{"formula": "F7 Fe2", "sg": "P2₁, no. 4", "xc": "r²SCAN+U", "conventional cell volume (18 atoms) [Å³]": 228.6}
{"formula": "Ca2Pt2Li", "sg": "Immm", "xc": "PBEsol", "conventional cell volume [Å³]": 202.9, "number of formula units Z": 2, "volume per atom [Å³]": 20.29}
{"formula": "dilead molybdate (Pb₂MoO₅)", "sg": "I4mm, no. 107", "xc": "MACE-MPA-0+D3(BJ) (machine-learned potential)", "conventional cell volume (Z = 2) [Å³]": 304.6, "volume per atom [Å³]": 19.04}
{"formula": "C3 Ge3 Sc2 Ti4", "sg": "C2/c, no. 15", "xc": "r2SCAN", "conventional cell volume (Z = 4) [Å³]": 683.5}
{"formula": "Cd4 Po2 S1 Se1", "sg": "I4̄, no. 82", "xc": "HSE06", "conventional cell volume (16 atoms) [Å³]": 517.6}
{"formula": "HfZr2O6", "sg": "Cm", "xc": "r2SCAN", "conventional cell volume [Å³]": 245.3, "number of atoms in the cell": 18}
{"formula": "Ga1 La3 Ni3", "sg": "Cmcm, no. 63", "xc": "r2SCAN", "conventional cell volume (Z = 4) [Å³]": 593.3}
{"formula": "Cd5 S2 Se2 Te1", "sg": "P1, no. 1", "xc": "PBEsol", "conventional cell volume [Å³]": 448.5, "number of formula units Z": 2}
{"formula": "MnP-type palladium monogermanide", "xc": "vdW-DF3-opt2", "conventional cell volume (Z = 4) [Å³]": 129.9}
{"formula": "Mo1 Nb2 Te16 V4 W1", "sg": "Amm2, no. 38", "xc": "rVV10", "conventional cell volume (48 atoms) [Å³]": 1291, "volume per atom [Å³]": 26.90}
{"formula": "Ca3Fe2Si3O12", "sg": "Ia-3d", "xc": "r²SCAN0", "conventional cell volume [Å³]": 1728, "number of atoms in the cell": 160}
{"formula": "PtCu", "sg": "P63/mmc", "xc": "PET-OMAD-S (machine-learned potential)", "conventional cell volume (Z = 2) [Å³]": 59.23, "volume per atom [Å³]": 14.81}
{"formula": "Co1 Te5", "sg": "P2/m, no. 10", "xc": "r2SCAN", "remark": "doubtful", "conventional cell volume (6 atoms) [Å³]": 180.2}
{"formula": "Ir1 Mo4 Ti5", "sg": "P4/mmm, no. 123", "xc": "r2SCAN", "conventional cell volume [Å³]": 154.7, "number of formula units Z": 1}
{"formula": "Ti3MoRh2", "sg": "P-3m1", "xc": "MACE-MPA-0 (machine-learned potential)", "conventional cell volume [Å³]": 180.9, "number of formula units Z": 2}
{"formula": "Ga1 In1 S2 Se1", "sg": "Cm, no. 8", "xc": "HSE06", "conventional cell volume [Å³]": 254.8, "number of formula units Z": 2}